## Zr2Pt2AlBi (I-42d)
r²SCAN results
distance to the next valence band: 0.00 eV